Calculated properties

r2SCAN+rVV10 run on Y5IrPt2As2 in Cmcm finished: total magnetic moment = 0.00 μB per formula unit
r2SCAN+rVV10 run on PtK₄As₂ in R3̄m finished: net magnetisation = 0.00 μB per formula unit
r²SCAN run on Pd₃S₄ in Fd3̄m finished: total magnetic moment = 0.00 μB/formula unit
r²SCAN run on RhLi₂H₂ in I4/mmm finished: magnetic moment = 0.00 μB per formula unit
HSE06 run on Ba2NiO4 in Fd-3m (remark: another spin order may be lower) finished: magnetic moment = 4.00 μB/formula unit
r²SCAN run on V₂Ti₃Si₃ in P6₃/mcm finished: net moment = 0.00 μB/formula unit
r²SCAN run on Pb₂Lu₄C in I4/mmm finished: total spin moment = 0.00 μB per formula unit
PBE run on beta-cristobalite silicon(IV) oxide in Fd3̄m finished: net magnetic moment = 0.00 μB/formula unit
HSE06 run on NiPd₃Fe₄ in C2/m finished: net moment = 14.67 μB/formula unit
HSEsol run on NbRbBr₆ in F4̄3m finished: net moment = 0.00 μB/formula unit
r²SCAN run on Ga₃LaCaOS₆ in Cmm2 finished: net magnetisation per formula unit = 0.00 μB
r2SCAN+U run on WTeO₆ in Imma finished: magnetic moment = 0.00 μB/formula unit
r²SCAN run on Sr2LaTa3O11 in Immm finished: total magnetic moment per formula unit = 0.00 μB
PBEsol run on MnCuPtAu in Pmmm finished: magnetic moment = 0.00 μB per formula unit
r²SCAN run on RuGaO₄ in Cmmm finished: total magnetic moment = 0.00 μB per formula unit
r2SCANh run on LaNiB3O7 in Cmme finished: net magnetisation = 0.00 μB per formula unit
N12 run on CoSmGe in P4/nmm (remark: other calculations of this phase find no net moment) finished: total spin moment = 5.94 μB/formula unit
HSE06 run on TiCsSe₂ in C2/c (remark: other calculations of this phase find no net moment) finished: total spin moment per formula unit = 1.0 μB
r2SCAN+U+rVV10 run on MoTiCl₆ in P312 finished: magnetic moment per formula unit = 0.00 μB
r²SCAN run on FrAm(SeO4)2 in P-1 finished: net moment = 6.0 μB/formula unit
r²SCAN run on InAcSb₂ in Cmcm finished: magnetic moment = 0.00 μB per formula unit
r2SCAN0 run on Ba₂₄HgHf₅O₃₆ in P1 finished: total spin moment = 0.00 μB per formula unit
r2SCAN+rVV10 run on Ga₄WTa₄Hf in P4/m finished: total magnetic moment = 0.00 μB/formula unit
r²SCAN run on Al₃Cr₄Nb in P4/mmm (remark: another spin order may be lower) finished: magnetic moment = 9.50 μB/formula unit
r²SCAN run on W₃ZrCs₂O₁₂ in P4₃32 finished: net magnetisation = 0.00 μB per formula unit
r2SCAN+rVV10 run on Pb₂Ba in P3̄m1 finished: magnetic moment per formula unit = 0.00 μB
r2SCAN+rVV10 run on Ga₂GeSe₂ in P3m1 finished: net magnetisation per formula unit = 0.00 μB
HSE06 run on TaLaSr₂O₆ in R3̄ finished: total spin moment per formula unit = 0.00 μB
PBE run on SnHgCu₂O₄ in I4̄2m finished: net magnetic moment = 0.14 μB per formula unit
r2SCAN+rVV10 run on lead disulfide in P3̄m1 finished: net moment per formula unit = 0.00 μB
r2SCAN+rVV10 run on AlLaGe₂O₇ in P2₁/c finished: magnetic moment = 0.00 μB per formula unit
HSE06 run on La₂Gd₂ON₃ in Pm (remark: another spin order may be lower) finished: net moment = 14.14 μB/formula unit